DFT results

[r2SCAN meta-GGA] W₄N₃ in Cmmm, orthorhombic: cell volume V = 155.7 Å³, number of atoms in the cell = 14
[r2SCAN meta-GGA] BaAu3Si in R3m: cell volume V (hexagonal axes) = 350.0 Å³, number of formula units Z = 3